Calculated properties

LaIr2B (#63) | DFT-r2SCAN | unit cell volume 266.2 Å³ | number of atoms in the cell 16
ordered Ta2W0.5Mo0.5 (#123) | DFT-PBEsol | unit cell volume (6 atoms) 101.0 Å³
Ca4BiS2Cl (#139) | DFT-PBEsol | unit cell volume 411.4 Å³ | number of formula units Z 2
CaAl2Te4 (#97) | PET-OMAD-S (machine-learned potential) | unit cell volume 423.7 Å³ | number of atoms in the cell 14
CsBeAs (#129) | vdW-DF3-opt1 | unit cell volume 146.1 Å³ | number of formula units Z 2
SnIr2O6 (C2/m) | r²SCAN+D3(BJ) | unit cell volume 219.7 Å³ | number of atoms in the cell 18
orthorhombic zinc monoantimonide | DFT-PBE | unit cell volume 403.8 Å³ | number of formula units Z 8 | volume per atom 25.24 Å³
C6H5BrN2 (#2) | PET-MAD-S 1.6+D3(BJ) (machine-learned potential) | unit cell volume 348.3 Å³ | number of atoms in the cell 28 | volume per atom 12.44 Å³
Li2SrGa2 (I4/mmm) | RPBE | unit cell volume 235.7 Å³ | number of formula units Z 2
RhV3O9 (#15) | DFT-r2SCAN | unit cell volume 784.2 Å³ | number of formula units Z 4
LaNi9Ge2 (#141) | DFT-r2SCAN | unit cell volume (Z = 4) 613.4 Å³
RbKPt4 (#216) | r²SCAN+rVV10 | unit cell volume 470.4 Å³ | number of formula units Z 4 | volume per atom 19.60 Å³
stannite-type copper zinc germanium sulfide | DFT-HSE06 | unit cell volume (Z = 2) 301.6 Å³
CaYAuSi3 (#69) | DFT-r2SCAN | unit cell volume (48 atoms) 983.0 Å³ | volume per atom 20.48 Å³
zinc-blende tin monosulfide | DFT-PBEsol | unit cell volume (8 atoms) 264.1 Å³
YBiSc2(BO3)4 (#1) | DFT-r2SCAN | unit cell volume (Z = 1) 229.4 Å³